r2SCAN predicts that Al4 As4 Ga1 N1 (Cm) has an E_f of -0.58 eV atom⁻¹.

r2SCAN gives Ag5 F4 O1 (I4/m) an E_f of -0.92 eV atom⁻¹.

r2SCAN+U predicts that a substitutionally disordered alloy of Mg0.75Mn0.25V2O4 (I4_1/a) has an E_f of -2.63 eV atom⁻¹.

r2SCAN predicts that Pd1 Sc1 Y1 (Pnma) has an E_f of -0.66 eV atom⁻¹.

SCAN gives Ruddlesden–Popper Ba3Zr2O7 an E_f of -3.51 eV atom⁻¹.

r2SCAN gives MgPtAs (F-43m) an E_f of -0.67 eV atom⁻¹.

r2SCAN gives V7 Zn1 (R-3m) an E_f of 0.00 eV atom⁻¹.

r2SCAN+rVV10 gives Ge2 Mn1 Te4 (R-3m) an E_f of -0.21 eV atom⁻¹.

r2SCAN predicts that Na3(CO3)F (R-3c) has an E_f of -2.14 eV atom⁻¹.

r2SCAN predicts that Ba2 Br1 O3 Y1 (P4/nmm) has an E_f of -3.17 eV atom⁻¹.

HSE06+D3 predicts that Ge3 In2 Sb2 (Pc) has an E_f of 0.00 eV atom⁻¹.

HSE06+D3 gives Cu4Ge2HI4Cl (P-3m1) an E_f of -0.25 eV atom⁻¹.

SevenNet-l3i5 (machine-learned potential) predicts that CdSc2O4 (P-42m) has an E_f of -2.56 eV atom⁻¹.

r2SCAN gives Mg2 Mo1 Ru1 (P4mm) an E_f of 0.00 eV atom⁻¹.

r2SCAN gives La1 Mn1 Ru1 (Imma) an E_f of -0.16 eV atom⁻¹.

r2SCAN+U gives F3 Mo5 O12 (P1) an E_f of -2.08 eV atom⁻¹.